Calculated properties

1. Ni5Pt2 (P4/mmm, tetragonal): r2SCAN meta-GGA conventional cell volume 339.1 Å³, number of formula units Z 4
2. wurtzite zinc monoselenide: r2SCAN meta-GGA cell volume V 91.06 Å³, number of atoms in the cell 4
3. KSr2TcO5 (Immm, orthorhombic): r2SCAN meta-GGA cell volume V 272.9 Å³, number of atoms in the cell 18
4. NaFeAlH6 (F-43m): r2SCAN meta-GGA conventional cell volume (Z = 4) 301.7 Å³, volume per atom 8.380 Å³
5. germanium disulphide (GeS2) (I-42d, tetragonal): SevenNet-0 (machine-learned potential) conventional cell volume 300.9 Å³, number of atoms in the cell 12, volume per atom 25.08 Å³
6. LiMg2OsH5 (I4mm, tetragonal): r2SCAN meta-GGA volume of the unit cell 157.9 Å³, number of atoms in the cell 18
7. C3H6NSb (C2/c, monoclinic): HSE06+D3(BJ) unit cell volume 1023 Å³, number of formula units Z 8
8. GaAlO3 (Pnma, orthorhombic): MACE-MPA-0 (machine-learned potential) unit cell volume 182.1 Å³, number of formula units Z 4, volume per atom 9.103 Å³
9. HfMoN2 (P-6m2, hexagonal): SevenNet-0 (machine-learned potential) volume of the unit cell 42.34 Å³, number of formula units Z 1
10. Pb2Rh2O5 (P4/mmm, tetragonal): MACE-MPA-0 (machine-learned potential) unit cell volume 127.3 Å³, number of formula units Z 1, volume per atom 14.15 Å³
11. C12H14N4O2 (P2_1/c, monoclinic): r2SCAN+D3(BJ) conventional cell volume 549.4 Å³, number of formula units Z 2, volume per atom 8.584 Å³
12. TiV3 (Cmcm, orthorhombic): r2SCAN meta-GGA unit cell volume 227.7 Å³, number of atoms in the cell 16
13. Cd2HgSSe2 (P-3m1, trigonal): DFT (PBEsol) cell volume 130.3 Å³, number of atoms in the cell 6
14. Fe2CoNi2Pt (P4/mmm, tetragonal): r2SCAN meta-GGA unit-cell volume 72.18 Å³, number of formula units Z 1
15. Sn4Ge2SeTe5 (P3m1, trigonal): PET-OMat-S (machine-learned potential) cell volume 369.6 Å³, number of atoms in the cell 12
16. GaAl2Sb2As (Cm, monoclinic): DFT (PBEsol) unit cell volume (24 atoms) 644.1 Å³
17. CaNi7O14 (P-3, trigonal): r2SCAN+U+rVV10 volume of the unit cell 254.5 Å³, number of atoms in the cell 22, volume per atom 11.57 Å³
18. Pt2Cu7 (Immm, orthorhombic): EAM (force field) unit-cell volume 222.0 Å³, number of atoms in the cell 18
19. Sn3Si (P-6m2): PET-MAD-S 1.6 (machine-learned potential) unit cell volume 250.6 Å³, number of formula units Z 2
20. MnFeB2 (I41md): DFT (PBEsol) unit cell volume (16 atoms) 127.4 Å³
21. Ag8Si (C2/m, monoclinic): PET-OMat-S (machine-learned potential) volume of the conventional unit cell (Z = 2) 314.2 Å³
22. Hf2Sn2S3Se5 (Cm, monoclinic): PET-OMat-S+D3(BJ) (machine-learned potential) volume of the conventional unit cell 578.7 Å³, number of formula units Z 2
23. Na2SmAcTe4 (P2/m, monoclinic): r2SCAN+rVV10 volume of the conventional unit cell (8 atoms) 273.9 Å³
24. Rb2SiTe2Se (C2/m, monoclinic): r2SCAN+rVV10 unit cell volume (24 atoms) 909.4 Å³